Calculated properties

Calculations on tellurium trioxide (TeO3) [#167] (at 6 GPa) with DFT-r2SCAN yield an elastic stiffness constant C44 of 199.0 GPa, a Poisson's ratio ν_H in the Hill approximation of 0.165, a longitudinal wave velocity of the polycrystalline aggregate of 6.840 km s⁻¹, a speed of sound (shear waves, polycrystal) of 4.332 km s⁻¹ and an elastic-constant Debye temperature T_D of 639.5 K.
With MACE-MPA-0 (machine-learned potential), we obtain for ordered Hf0.25Zr0.75O2 [#166] an elastic stiffness constant C44 of 158.9 GPa, a Poisson's ratio ν_H in the Hill approximation of 0.335, a longitudinal wave velocity of the polycrystalline aggregate of 7.023 km s⁻¹, a speed of sound (shear waves, polycrystal) of 3.497 km s⁻¹ and an elastic-constant Debye temperature T_D of 520.6 K.
Calculations on YSrB2O6 [#148] with MACE-MPA-0 (machine-learned potential) yield an elastic stiffness constant C44 of 24.74 GPa, a Poisson's ratio ν_H in the Hill approximation of 0.347, a longitudinal wave velocity of the polycrystalline aggregate of 5.611 km s⁻¹, a speed of sound (shear waves, polycrystal) of 2.717 km s⁻¹ and an elastic-constant Debye temperature T_D of 378.1 K.
Calculations on Ir2TaTi [#123] with PET-OMat-S (machine-learned potential) yield an elastic stiffness constant C44 of 100.2 GPa, a Poisson's ratio ν_H in the Hill approximation of 0.328, a longitudinal wave velocity of the polycrystalline aggregate of 4.731 km s⁻¹, a speed of sound (shear waves, polycrystal) of 2.392 km s⁻¹ and an elastic-constant Debye temperature T_D of 319.8 K.
With EAM (force field), we obtain for NiAuCo [#107] an elastic stiffness constant C44 of 79.15 GPa, a Poisson's ratio ν_H in the Hill approximation of 0.383, a longitudinal wave velocity of the polycrystalline aggregate of 3.887 km s⁻¹, a speed of sound (shear waves, polycrystal) of 1.690 km s⁻¹ and an elastic-constant Debye temperature T_D of 241.5 K.
With PET-OMAD-S (machine-learned potential), we obtain for La2Cd2Sb2N [#139] an elastic stiffness constant C44 of 3.32 GPa, a Poisson's ratio ν_H in the Hill approximation of 0.394, a longitudinal wave velocity of the polycrystalline aggregate of 3.372 km s⁻¹, a speed of sound (shear waves, polycrystal) of 1.412 km s⁻¹ and an elastic-constant Debye temperature T_D of 163.1 K.
With MACE-MPA-0 (machine-learned potential), we obtain for WV5C3 [#156] an elastic stiffness constant C44 of 68.80 GPa, a Poisson's ratio ν_H in the Hill approximation of 0.337, a longitudinal wave velocity of the polycrystalline aggregate of 6.920 km s⁻¹, a speed of sound (shear waves, polycrystal) of 3.432 km s⁻¹ and an elastic-constant Debye temperature T_D of 512.7 K.
With SevenNet-0 (machine-learned potential), we obtain for ordered LiHgP0.5Sb0.5 [#160] (remark: doubtful: it relaxed to a cell whose proportions differ from the given one's by over 8%) an elastic stiffness constant C44 of 10.89 GPa, a Poisson's ratio ν_H in the Hill approximation of 0.374, a longitudinal wave velocity of the polycrystalline aggregate of 2.745 km s⁻¹, a speed of sound (shear waves, polycrystal) of 1.233 km s⁻¹ and an elastic-constant Debye temperature T_D of 146.0 K.